DFT results

rhombohedral Co₂NbO₂₄P₆Ti₃ (R3) by r2SCAN+U -> cell volume (hexagonal axes, Z = 3) 1344 Å³
cubic MoSTe (F4̄3m) by r2SCAN+D4 -> cell volume 1077 Å³, number of atoms in the cell 48, volume per atom 22.44 Å³
Cu2O (Pn-3m) by PBE -> cell volume 79.68 Å³, number of formula units Z 2, volume per atom 13.28 Å³
rhombohedral Cl₃SY₃ (R3̄) by r2SCAN+rVV10 -> cell volume (hexagonal axes) 1055 Å³, number of formula units Z 6
hexagonal TaTi (P6̄m2) by PET-MAD-S 1.6 (machine-learned potential) -> cell volume 35.80 Å³, number of formula units Z 1
monoclinic ordered Sn₀.₂Si₀.₃Ge₀.₅ (C2) by GFN1-xTB (tight binding) -> cell volume 494.2 Å³, number of atoms in the cell 20, volume per atom 24.71 Å³
tetragonal CuF₅Rb₃ (P4/mbm) by r²SCAN -> cell volume (Z = 2) 342.7 Å³
hexagonal AsNV₂ (P6₃/mmc) by PBEsol -> cell volume (Z = 2) 90.91 Å³